intermetallic CuInBi (I4mm) by rev-vdW-DF2 → cell volume V 137.9 Å³, number of atoms in the cell 6, volume per atom 22.99 Å³
HfTa4C2N2 (C2/m) by SG4 → unit cell volume 214.4 Å³, number of atoms in the cell 18, volume per atom 11.91 Å³
Al2PSbO8 (Cmmm) by r²SCAN → unit cell volume (Z = 2) 217.7 Å³
ordered PbGeS1.5Se0.5 (R-3m) by GGA-PBEsol → conventional cell volume (hexagonal axes, 24 atoms) 549.0 Å³
intermetallic NbMo4 (C2/m) by r²SCAN → unit-cell volume 160.8 Å³, number of atoms in the cell 10
intermetallic SrPt2Hg3 (P6/mmm) by r²SCAN → unit cell volume (Z = 1) 136.0 Å³
dysprosium vanadium oxide (DyVO4) (P21/c) by r²SCAN → unit cell volume (Z = 4) 296.2 Å³
MgAg2SiSe4 (I-4) by PET-OMat-S (machine-learned potential) → unit-cell volume (Z = 2) 412.5 Å³
intermetallic TiIr7 (Fm-3m) by GGA-PBEsol → cell volume 449.9 Å³, number of formula units Z 4
sodium barium strontium arsenide (Na2BaSrAs2) (P-4m2) by HSE → unit cell volume 198.2 Å³, number of formula units Z 1
BaV2F6 (P-31m) by r²SCAN (remark: not the ground state) → volume of the conventional unit cell (Z = 1) 145.9 Å³
TiTe2 (C2/m) by optB88-vdW → volume of the unit cell 170.7 Å³, number of formula units Z 2
Mn6CN2 (P-31m) by r²SCAN → conventional cell volume (Z = 1) 98.37 Å³
rhombohedral CsPbF3 by GGA-PBEsol → volume of the unit cell (hexagonal axes, Z = 6) 651.0 Å³, volume per atom 21.70 Å³
BaHSi2B2O8F (Cm) by r²SCAN → unit cell volume 315.6 Å³, number of formula units Z 2
Sr2CaInO (P4/mmm) by MACE-MPA-0 (machine-learned potential) → unit cell volume 134.4 Å³, number of formula units Z 1